Computed values

Within r2SCAN meta-GGA, Sn2Ru3Ta2 (R3m) is found to have a bulk over shear modulus of 2.12, a longitudinal sound speed of 5.33 km/s, a transverse sound speed of 2.87 km/s, a mean sound speed of 3.20 km/s, a Debye temperature of 368 K and a minimum lattice thermal conductivity of 0.92 W/(m K).
a Co3Fe gate on a-ZrO2 was studied in r2SCAN meta-GGA (remark: a learned potential made the glass), where its work function of the parted electrode equals 4.29 eV and its unrelaxed work of separation equals 2.02 J/m².
Within r2SCAN meta-GGA, Mn2ScCP (Cmcm) is found to have a mean Bader charge (Sc) of 1.75 e, a mean Bader charge (Mn) of 0.60 e, a mean Bader charge (C) of -1.66 e and a mean Bader charge (P) of -1.30 e.
thallium metaniobate (R-3) was studied in r2SCAN+rVV10, where its elastic constant (C11) equals 150 GPa, its elastic constant (C12) equals 79.3 GPa, its elastic constant (C13) equals 31.6 GPa, its elastic constant (C33) equals 30.5 GPa, its elastic constant (C44) equals 19.7 GPa and its elastic constant (C14) equals 6.2 GPa.